Computed values

[r2SCAN+rVV10] Hg3(SeO4)(TeO3)2 (P2_1): in-plane conduction-band effective mass = 0.94 m_0, electron DOS mass m_de = 1.1 m_0, conduction band effective density of states N_c at 300 K = 3e+19 cm^-3, gap to the next-higher conduction band = 0.53 eV, hole effective mass m_p* = 6.6 m_0, effective hole mass in the layer plane = 5.5 m_0
[r2SCAN+rVV10] RbReH2Cl8 (P-1): in-plane conduction-band effective mass = 4.1 m_0, electron DOS mass m_de = 4.3 m_0, conduction band effective density of states N_c at 300 K = 2.2e+20 cm^-3, E(next same-spin CB) − E(lowest CB) = 3.36 eV, separation between the spin-up and spin-down conduction band minima = 0.81 eV, hole effective mass m_p* = 3.5 m_0